Calculated properties

## Eu₃Ge₂Si₃ (P6̄2c)
PBE+U results
cell volume V (Z = 2): 403.0 Å³

## Au
LDA results
cell volume V (4 atoms): 66.18 Å³
volume per atom: 16.55 Å³

## rock-salt HfN (Fm-3m)
PBE results
cell volume V: 94.17 Å³
number of formula units Z: 4
volume per atom: 11.77 Å³

## BaCdPF (P4/nmm)
r2SCAN+rVV10 results
cell volume V (8 atoms): 176.6 Å³
volume per atom: 22.07 Å³

## YWO₄ (Cmmm)
r2SCAN results
cell volume V (Z = 2): 156.4 Å³
volume per atom: 13.03 Å³

## Al₅As₃Se₂S (Pmm2)
HSE06 results
cell volume V: 261.9 Å³
number of atoms in the cell: 11

## NbMo (Pm-3m)
PET-OMAD-S (machine-learned potential) results
cell volume V (2 atoms): 32.58 Å³

## La3CuHfS7 (P63)
HSE06 results
remark: doubtful: it relaxed to a cell whose proportions differ from the given one's by over 8%
cell volume V: 573.6 Å³
number of atoms in the cell: 24

## Sr₂CoAuIn₄ (Amm2)
HSE06 results
cell volume V: 396.2 Å³
number of atoms in the cell: 16

## RuGe (Pnma)
PET-OMat-S (machine-learned potential) results
cell volume V: 120.2 Å³
number of atoms in the cell: 8
volume per atom: 15.03 Å³

## Pb₂Hg₂SSe₃ (P3m1)
PBEsol results
cell volume V: 257.6 Å³
number of formula units Z: 1

## Cs₂CaSnCl₆ (Fm3̄m)
r2SCAN+rVV10 results
cell volume V: 1302 Å³
number of atoms in the cell: 40

## SbAl₃P₄ (P3m1)
HSE06 results
cell volume V (Z = 1): 182.6 Å³

## Ti₂CoNi₂Si₄ (P3m1)
PBEsol results
cell volume V (9 atoms): 122.5 Å³
volume per atom: 13.61 Å³

## Ga₄Al₂AsSb₅ (P3m1)
PBEsol results
cell volume V (Z = 1): 333.4 Å³

## Mn₂Hf₂Ti₂Si₅ (Ibam)
PBE results
cell volume V (Z = 4): 657.8 Å³
volume per atom: 14.95 Å³

## B2 YRh
SevenNet-0 (machine-learned potential) results
cell volume V (2 atoms): 40.88 Å³

## Ce2YScO6 (P3m1)
PBEsol results
cell volume V: 135.1 Å³
number of atoms in the cell: 10

## pyrite-type OsSe₂
LAK results
cell volume V: 220.9 Å³
number of formula units Z: 4

## NbCoCu₄ (F4̄3m)
PET-OMat-S (machine-learned potential) results
cell volume V: 303.2 Å³
number of atoms in the cell: 24
volume per atom: 12.63 Å³

## CsRbSnBrI₅ (Imm2)
PBEsol results
cell volume V: 740.7 Å³
number of formula units Z: 2

## CdZnSe₂ (I4̄2d)
LDA results
cell volume V: 387.6 Å³
number of formula units Z: 4

## MnTlSn (I4mm)
PBEsol results
cell volume V: 129.8 Å³
number of formula units Z: 2

## BaCu₂Si (R3̄m)
SCAN+rVV10 results
cell volume V (hexagonal axes): 248.7 Å³
number of atoms in the cell: 12